We ran LDA on KNaZn2P2 [P4mm] and found that its unit cell volume is 118.0 Å³ and its number of formula units Z is 1.
When CaLaSn4 [Cmcm] is calculated with r2SCAN, the unit cell volume is 707.5 Å³ and the number of atoms in the cell is 24.
When HfNbV2O8 [P2/m] is calculated with LDA, the unit cell volume (Z = 1) is 128.2 Å³.
When Ti4NbCN4 [I4/mmm] is calculated with r2SCAN, the unit cell volume (Z = 2) is 197.8 Å³ and the volume per atom is 9.890 Å³.
When Zr2MnFe [P4/mmm] is calculated with r2SCAN, the unit cell volume (4 atoms) is 71.16 Å³ and the volume per atom is 17.79 Å³.
We ran PBEsol on MgCd2Zn2Te5 [Imm2] and found that its unit cell volume is 628.1 Å³ and its number of formula units Z is 2.
We ran PET-OMat-S (machine-learned potential) on L10 NiPt [P4/mmm] and found that its unit cell volume is 26.63 Å³ and its number of atoms in the cell is 2.
We ran PBEsol on AgInGe2O6 [R-3] and found that its unit cell volume (hexagonal axes) is 410.3 Å³ and its number of formula units Z is 3.
When RbCu4S3 [P4/mmm] is calculated with r2SCAN, the unit cell volume (8 atoms) is 143.6 Å³.
We ran rigid-ion Morse (force field) on ZrGe3O8 [Cmmm] and found that its unit cell volume (Z = 2) is 245.5 Å³.
We ran PET-OMAD-S (machine-learned potential) on ZrMoTi2Si4 [Pm] and found that its unit cell volume (8 atoms) is 120.1 Å³.
We ran r2SCAN on LiAl2PS2 [I-4m2] and found that its unit cell volume is 239.3 Å³ and its number of atoms in the cell is 12.
When TaS2H [R3m] is calculated with MACE-MPA-0+D3(BJ) (machine-learned potential), the unit cell volume (hexagonal axes) is 178.2 Å³, the number of formula units Z is 3 and the volume per atom is 14.85 Å³.
When Hf2WS2Se4 [P3m1] is calculated with rev-vdW-DF2, the unit cell volume (Z = 1) is 206.0 Å³.
When HfO2 [Pca21] is calculated with CHGNet 0.3.0+D3(BJ) (machine-learned potential), the unit cell volume is 133.2 Å³, the number of atoms in the cell is 12 and the volume per atom is 11.10 Å³.
We ran PBE on chalcopyrite magnesium silicon nitride [I-42d] and found that its unit cell volume (Z = 4) is 172.7 Å³ and its volume per atom is 10.79 Å³.
We ran SevenNet-l3i5 (machine-learned potential) on BaSrZr2O6 [R3m] and found that its unit cell volume (hexagonal axes, 30 atoms) is 454.4 Å³.
We ran r2SCAN on GdW3C4 [R3m] and found that its unit cell volume (hexagonal axes, Z = 3) is 277.0 Å³.
We ran PBEsol on Cu2AlGaSSe3 [P1] and found that its unit cell volume is 164.5 Å³ and its number of formula units Z is 1.
We ran PBE on UZrN2 [R-3m] and found that its unit cell volume (hexagonal axes, 12 atoms) is 159.0 Å³ and its volume per atom is 13.25 Å³.
When Pd4Au5 [I4/mmm] is calculated with PBEsol, the unit cell volume is 285.2 Å³ and the number of atoms in the cell is 18.
We ran r2SCANh on RbCu2S3 [Cmcm] and found that its unit cell volume (24 atoms) is 525.6 Å³.
We ran optB88-vdW on Pd5AgSi [P4/mmm] and found that its unit cell volume is 110.3 Å³ and its number of formula units Z is 1.
When TaTe5 [Cmcm] is calculated with rVV10, the unit cell volume (Z = 4) is 772.2 Å³.
When Ta3Si4C5Ge2 [Cm] is calculated with PBEsol, the unit cell volume is 343.8 Å³, the number of atoms in the cell is 28 and the volume per atom is 12.28 Å³.
When Ba2Hf2O5S [Pmmm] is calculated with MACE-MPA-0 (machine-learned potential), the unit cell volume (Z = 1) is 167.5 Å³.
We ran PBEsol on Bi3SbSeTe5 [Imm2] and found that its unit cell volume (20 atoms) is 622.3 Å³ and its volume per atom is 31.12 Å³.
When LaPd [P21/m] is calculated with BEEF-vdW, the unit cell volume is 106.1 Å³ and the number of formula units Z is 2.
When LiCaN [Pnma] is calculated with PBE, the unit cell volume is 172.4 Å³, the number of formula units Z is 4 and the volume per atom is 14.37 Å³.
When Sr3NBi [Pm-3m] is calculated with PET-OMAD-S (machine-learned potential), the unit cell volume is 138.2 Å³, the number of formula units Z is 1 and the volume per atom is 27.63 Å³.
We ran r2SCAN on Sc2CrFe5B2 [P4212] and found that its unit cell volume (Z = 2) is 242.2 Å³ and its volume per atom is 12.11 Å³.
We ran GFN1-xTB (tight binding) on Mo3VS7Se [Cm] (remark: doubtful: it relaxed to a cell whose proportions differ from the given one's by over 8%) and found that its unit cell volume (24 atoms) is 414.9 Å³.